First-principles data

Crystal; Symmetry; Theory; Result
LaMn6Ge6; Immm; r²SCAN; "5d-projected local density of states at the Fermi level per eV per lanthanum atom 0.37; 4f-projected local density of states at the Fermi level per eV per lanthanum atom 0.066; 3d-projected local density of states at the Fermi level per eV per manganese atom 0.42; 4s-projected local density of states at the Fermi level per eV per germanium atom 0.030; 4p-projected local density of states at the Fermi level per eV per germanium atom 0.18"
Sr6CaY2Cu6Ga3O21; Cc; r²SCAN; "4d-projected local density of states at the Fermi level per eV per strontium atom 0.002; 3d-projected local density of states at the Fermi level per eV per calcium atom 0.003; 4d-projected local density of states at the Fermi level per eV per yttrium atom 0.006; 3d-projected local density of states at the Fermi level per eV per copper atom 0.25; 4s-projected local density of states at the Fermi level per eV per gallium atom 0.00; 4p-projected local density of states at the Fermi level per eV per gallium atom 0.001"
La2RuIrB2N2; P-4m2; r²SCAN; "5d-projected local density of states at the Fermi level per eV per lanthanum atom 0.23; 4f-projected local density of states at the Fermi level per eV per lanthanum atom 0.031; 4d-projected local density of states at the Fermi level per eV per ruthenium atom 0.74; 5d-projected local density of states at the Fermi level per eV per iridium atom 0.49; 2p-projected local density of states at the Fermi level per eV per boron atom 0.18; 2p-projected local density of states at the Fermi level per eV per nitrogen atom 0.055"
Mg4Rh3Cu; I4/mmm; r²SCAN; "4d-projected local density of states at the Fermi level per eV per rhodium atom 0.36; 3d-projected local density of states at the Fermi level per eV per copper atom 0.043"
Ti3P; I-4; r²SCAN; "3d-projected local density of states at the Fermi level per eV per titanium atom 0.74; 3p-projected local density of states at the Fermi level per eV per phosphorus atom 0.052"
Pd4Pt3; C2/m; r²SCAN; "4d-projected local density of states at the Fermi level per eV per palladium atom 1.15; 5d-projected local density of states at the Fermi level per eV per platinum atom 1.34"
TiW6Cr; P4/mmm; r²SCAN; "3d-projected local density of states at the Fermi level per eV per titanium atom 0.38; 5d-projected local density of states at the Fermi level per eV per tungsten atom 0.26; 3d-projected local density of states at the Fermi level per eV per chromium atom 0.40"
Ti4PdIn5; P4/mmm; r²SCAN; "3d-projected local density of states at the Fermi level per eV per titanium atom 1.03; 4d-projected local density of states at the Fermi level per eV per palladium atom 0.19; 5s-projected local density of states at the Fermi level per eV per indium atom 0.011; 5p-projected local density of states at the Fermi level per eV per indium atom 0.16"
Y2MnCo2; Immm; r²SCAN; "4d-projected local density of states at the Fermi level per eV per yttrium atom 0.46; 3d-projected local density of states at the Fermi level per eV per manganese atom 0.21; 3d-projected local density of states at the Fermi level per eV per cobalt atom 0.41"
Mg4Ir2GeSi; P-6m2; r²SCAN; "5d-projected local density of states at the Fermi level per eV per iridium atom 0.28; 4s-projected local density of states at the Fermi level per eV per germanium atom 0.037; 4p-projected local density of states at the Fermi level per eV per germanium atom 0.31; 3p-projected local density of states at the Fermi level per eV per silicon atom 0.31"
Y2Rh4GaSi3; P-4m2; r²SCAN; "4d-projected local density of states at the Fermi level per eV per yttrium atom 0.81; 4d-projected local density of states at the Fermi level per eV per rhodium atom 0.44; 4s-projected local density of states at the Fermi level per eV per gallium atom 0.039; 4p-projected local density of states at the Fermi level per eV per gallium atom 0.46; 3p-projected local density of states at the Fermi level per eV per silicon atom 0.40"
SmCuCd; P-62m; r²SCAN; "5d-projected local density of states at the Fermi level per eV per samarium atom 1.25; 3d-projected local density of states at the Fermi level per eV per copper atom 0.089; 4d-projected local density of states at the Fermi level per eV per cadmium atom 0.011"
Y2RuPtC; P4/mmm; r²SCAN; "4d-projected local density of states at the Fermi level per eV per yttrium atom 0.31; 4d-projected local density of states at the Fermi level per eV per ruthenium atom 0.63; 5d-projected local density of states at the Fermi level per eV per platinum atom 0.35; 2p-projected local density of states at the Fermi level per eV per carbon atom 0.24"
La3Ni2Rh2Si4; Immm; r²SCAN; "5d-projected local density of states at the Fermi level per eV per lanthanum atom 0.61; 4f-projected local density of states at the Fermi level per eV per lanthanum atom 0.088; 3d-projected local density of states at the Fermi level per eV per nickel atom 0.64; 4d-projected local density of states at the Fermi level per eV per rhodium atom 0.52; 3p-projected local density of states at the Fermi level per eV per silicon atom 0.53"
Tl2PbNiO6; C2; r2SCAN+U; "6s-projected local density of states at the Fermi level per eV per thallium atom 0.001; 6p-projected local density of states at the Fermi level per eV per thallium atom 0.001; 6s-projected local density of states at the Fermi level per eV per lead atom 0.004; 6p-projected local density of states at the Fermi level per eV per lead atom 0.002; 3d-projected local density of states at the Fermi level per eV per nickel atom 0.086; 2p-projected local density of states at the Fermi level per eV per oxygen atom 0.042"
AgMnOSe; P4/nmm; r²SCAN; "4d-projected local density of states at the Fermi level per eV per silver atom 0.13; 3d-projected local density of states at the Fermi level per eV per manganese atom 0.21; 2p-projected local density of states at the Fermi level per eV per oxygen atom 0.13; 4p-projected local density of states at the Fermi level per eV per selenium atom 0.56"
FeCu6Zn3; P2_1/m; r²SCAN; "3d-projected local density of states at the Fermi level per eV per iron atom 0.95; 3d-projected local density of states at the Fermi level per eV per copper atom 0.085; 3d-projected local density of states at the Fermi level per eV per zinc atom 0.009"
Ce3Ru4Al12; P6_3/mmc; r²SCAN; "5d-projected local density of states at the Fermi level per eV per cerium atom 0.47; 4f-projected local density of states at the Fermi level per eV per cerium atom 1.27; 4d-projected local density of states at the Fermi level per eV per ruthenium atom 0.24; 3p-projected local density of states at the Fermi level per eV per aluminum atom 0.13"
Fe4Ni3; P6/mmm; r²SCAN; "3d-projected local density of states at the Fermi level per eV per iron atom 0.43; 3d-projected local density of states at the Fermi level per eV per nickel atom 0.31"
SrPd4As6; C2/c; r²SCAN; "4d-projected local density of states at the Fermi level per eV per strontium atom 0.005; 4d-projected local density of states at the Fermi level per eV per palladium atom 0.013; 4s-projected local density of states at the Fermi level per eV per arsenic atom 0.004; 4p-projected local density of states at the Fermi level per eV per arsenic atom 0.033"
Sc3Ni3Ga; Cmcm; r²SCAN; "3d-projected local density of states at the Fermi level per eV per scandium atom 0.61; 3d-projected local density of states at the Fermi level per eV per nickel atom 0.43; 4s-projected local density of states at the Fermi level per eV per gallium atom 0.017; 4p-projected local density of states at the Fermi level per eV per gallium atom 0.59"
AgInGaBi; F-43m; r²SCAN; "4d-projected local density of states at the Fermi level per eV per silver atom 0.020; 5s-projected local density of states at the Fermi level per eV per indium atom 0.052; 5p-projected local density of states at the Fermi level per eV per indium atom 0.23; 4s-projected local density of states at the Fermi level per eV per gallium atom 0.042; 4p-projected local density of states at the Fermi level per eV per gallium atom 0.15; 6s-projected local density of states at the Fermi level per eV per bismuth atom 0.019"
CuMn2S4; Fd-3m; r²SCAN; "3d-projected local density of states at the Fermi level per eV per copper atom 0.19; 3d-projected local density of states at the Fermi level per eV per manganese atom 0.43; 3p-projected local density of states at the Fermi level per eV per sulfur atom 0.35"
YNiRhGe2; P4/nmm; r²SCAN; "4d-projected local density of states at the Fermi level per eV per yttrium atom 0.48; 4d-projected local density of states at the Fermi level per eV per rhodium atom 0.27; 3d-projected local density of states at the Fermi level per eV per nickel atom 0.35; 4s-projected local density of states at the Fermi level per eV per germanium atom 0.035; 4p-projected local density of states at the Fermi level per eV per germanium atom 0.20"
Mg3AuZn; Imma; r²SCAN; "5d-projected local density of states at the Fermi level per eV per gold atom 0.033; 3d-projected local density of states at the Fermi level per eV per zinc atom 0.004"
Mg3Pd12Ag; P4/mmm; r²SCAN; "4d-projected local density of states at the Fermi level per eV per palladium atom 1.07; 4d-projected local density of states at the Fermi level per eV per silver atom 0.073"
NbAuZnAl; Pmmm; r²SCAN; "4d-projected local density of states at the Fermi level per eV per niobium atom 1.37; 5d-projected local density of states at the Fermi level per eV per gold atom 0.21; 3d-projected local density of states at the Fermi level per eV per zinc atom 0.013; 3p-projected local density of states at the Fermi level per eV per aluminum atom 0.12"
V4SiSb2; I4/mcm; r²SCAN; "3d-projected local density of states at the Fermi level per eV per vanadium atom 0.86; 3p-projected local density of states at the Fermi level per eV per silicon atom 0.098; 5s-projected local density of states at the Fermi level per eV per antimony atom 0.024; 5p-projected local density of states at the Fermi level per eV per antimony atom 0.24"
YFe4Al; F-43m; r²SCAN; "4d-projected local density of states at the Fermi level per eV per yttrium atom 0.75; 3d-projected local density of states at the Fermi level per eV per iron atom 1.07; 3p-projected local density of states at the Fermi level per eV per aluminum atom 0.56"
Sc2NiAl; Pmm2; r²SCAN; "3d-projected local density of states at the Fermi level per eV per scandium atom 0.43; 3d-projected local density of states at the Fermi level per eV per nickel atom 0.37; 3p-projected local density of states at the Fermi level per eV per aluminum atom 0.23"
Rh3Se4; P-1; r²SCAN; "4d-projected local density of states at the Fermi level per eV per rhodium atom 0.61; 4p-projected local density of states at the Fermi level per eV per selenium atom 0.26"
Sr2PdCu2; C2/c; r²SCAN; "4d-projected local density of states at the Fermi level per eV per strontium atom 0.53; 4d-projected local density of states at the Fermi level per eV per palladium atom 0.20; 3d-projected local density of states at the Fermi level per eV per copper atom 0.085"